Calculated properties

At the r²SCAN+rVV10 level, Pb2Sn6Se7S (Cm) (+1% biaxial strain in the (010) plane) shows a longest distance from Se to its first shell of neighbours of 3.235 Å and a strain normal to the (010) plane of -0.548 %. At the DFT-r2SCAN level, Cd4SeTeS2 (Amm2) (-1.6% biaxial strain in the (100) plane) shows a longest distance from Se to its first shell of neighbours of 2.670 Å and a strain normal to the (100) plane of 1.625 %. At the DFT-r2SCAN level, monoclinic Ge2BiSbSe5 (Cm, #8) (uniaxial [100] strain of -0.5%) shows a longest distance from Se to its first shell of neighbours of 3.470 Å.